Calculated properties

Compound & Symmetry & Theory & Remark & Total spin moment [μB/formula unit] \\
\hline
Na4Al3Ti3O12Cl & P-43n & DFT-r2SCAN & - & 0.00 \\
SrCuCrF7 & Imma & DFT-r2SCAN & - & 0.00 \\
ZrAu2 & I4/mmm & revPBE & - & 0.20 \\
ErAgSb2 & P4/nmm & r²SCAN+rVV10 & 4f moments left out & 0.00 \\
Sn2NbTe6 & Pc & r²SCAN+rVV10 & - & 0.00 \\
UPd2Sn & Pnma & DFT-r2SCAN & - & 0.00 \\
RuZn5 & Immm & DFT-r2SCAN & - & 0.00 \\
Rb2BiNpTe4 & P2/m & r²SCAN+rVV10 & - & 0.00 \\
K2MgF4 & I4/mmm & DFT-r2SCAN & - & 0.00 \\
Ga7AlP8 & F-43m & DFT-HSE06 & - & 0.00 \\
Ga24NbB7N32 & P1 & DFT-HSE06 & - & 0.00 \\
Ta2RuPtAlSb & R3m & DFT-r2SCAN & - & 0.00 \\
Sc4IrIn3 & P4/mmm & r²SCAN+rVV10 & the magnetic order is undecided & 1.00 \\
MnGaAl & P4/nmm & DFT-r2SCAN & - & 0.00 \\
Co2RhPd12 & C2/m & r²SCAN+rVV10 & doubtful: the cells may be in different spin or electronic states, so their differences needn't come from the stated change; another spin order may be lower & 9.61 \\
Sr2Pd3Sb4 & I4/mmm & DFT-r2SCAN & - & 0.00 \\
LaRh2B2C & I4/mmm & DFT-r2SCAN & - & 0.00 \\
GdIn & P4/mmm & DFT-r2SCAN & - & 0.00 \\
RuNbO4 & F222 & HSE03 & another spin order may be lower & 1.00 \\
Na3Mn3TaSe8 & R-3m & DFT-r2SCAN & - & 13.00 \\
K8Ag4InAl3As8 & P222 & r²SCAN+rVV10 & - & 0.00 \\
N2O3 & P21/m & r²SCAN+D4 & - & 0.00 \\
La3AlSe6 & Cmc21 & DFT-r2SCAN & - & 0.00 \\
FeCo & R-3m & DFT-PBEsol & - & 4.09 \\
Ta4GaC3 & P63/mmc & DFT-r2SCAN & - & 0.00 \\
CaMo2B6 & P6/mmm & DFT-PBE & - & 0.00 \\
RbCuAsCl6 & C2 & r²SCAN+U+rVV10 & - & 1.00 \\
LaCoPb & P4/nmm & DFT-r2SCAN & another spin order may be lower & 1.82 \\
KV3O5 & P1 & r²SCAN+U & - & 0.00 \\
Mg11PdW12O48 & P2 & r²SCANh & the magnetic order is undecided & 2.00 \\
V16Cd8C11 & R-3m & DFT-r2SCAN & - & 0.00 \\
LiFeTi2O6 & R3 & DFT-r2SCAN & not the ground state & 5.0 \\